Simulation summary

| Crystal | Space group | Theory | States at the Fermi level per eV per atom of its element (Au 5d) | States at the Fermi level per eV per atom of its element (Ge 4s) | States at the Fermi level per eV per atom of its element (Ge 4p) | States at the Fermi level per eV per atom of its element (Bi 6s) | States at the Fermi level per eV per atom of its element (Bi 6p) |
|---|---|---|---|---|---|---|---|
| Au4GeBi5 | C2/m | r2SCAN+rVV10 | 0.093 | 0.054 | 0.47 | 0.022 | 0.58 |